First-principles data

r2SCAN with HSE06 band edges run on garnet-type Ca3Zn3Te2O12, Li_Zn (remark: further charges may be stable) finished: zero-phonon line for electron capture in charge state 0 = 3.09 eV, reorganisation energy λ for electron capture by a centre of charge 0 = 1.20 eV, mean phonon energy of the q → q − 1 electron-capture transition with q = 0 = 56 meV, Huang–Rhys factor S (lower bound, electron capture, q = 0) = 21.3, classical barrier height Eb for radiationless electron capture at defect charge 0 = 0.75 eV, emission maximum assuming radiative electron capture by a center of charge 0 = 1.90 eV
r2SCAN + SOC run on Ca5Al2Sb6 (Pbam), electrons (remark: The undoped crystal's own electrons and holes change the coefficient by 10 μV/K or more up to 10¹⁹ per cm³ at 600 K and up to 10²⁰ at 900 K, and the second set's often at heavier doping and lower temperature too. Those values, of which some even have their sign reversed, hang on the gap, and on giving electrons and holes the same relaxation time. r2SCAN usually makes a gap too narrow. HSE06 gives these bands a gap of 0.55 eV) finished: Seebeck coefficient at 600 K and a carrier concentration of 1e+18 cm⁻³ = -55 μV K⁻¹, Seebeck coefficient at 600 K and a carrier concentration of 1e+19 cm⁻³ = -276 μV K⁻¹, Seebeck coefficient at 600 K and a carrier concentration of 1e+20 cm⁻³ = -165 μV K⁻¹, Seebeck coefficient at 600 K and a carrier concentration of 1e+21 cm⁻³ = -31 μV K⁻¹
DFT-r2SCAN run on Sc4Pd2CuAu (R-3m) finished: g(EF) = 0.69 per eV per atom
r2SCAN+rVV10 with HSE06 band edges run on Sc2Si2O7(110) (thortveitite structure)–Mo(110) interface finished: barrier height ΦBn = 1.55 eV
r2SCAN+rVV10 run on C18H18Cl2O (P-1) finished: calculated energy gap = 4.31 eV
DFT-PBEsol run on NaRuO3 (R-3c) (remark: not the ground state; doubtful) finished: average volume per atom = 10.7 Å³ per atom
DFT-r2SCAN run on barium yttrium oxide (Cmcm), for T = 600 K finished: κL along a in a single 100 nm grain = 4.1 W m-1 K-1, lattice thermal conductivity along the b axis within a single 100 nm grain = 2.0 W m-1 K-1, lattice thermal conductivity along the c axis within a single 100 nm grain = 2.2 W m-1 K-1
r2SCAN+U run on AcMn3Cr4O12 (Im-3) finished: ∂Eg/∂p = 7.6 meV/GPa, calculated dE_g/d ln V = -1.63 eV, calculated volume deformation potential of the minimum direct band gap = -1.63 eV, logarithmic volume derivative of the magnetic moment = 0.28, bulk modulus −V(∂P/∂V) = 213 GPa